MgFe5O9 in P-1 by r²SCAN+U (remark: the magnetic order is undecided) → net magnetic moment 4.00 μB per formula unit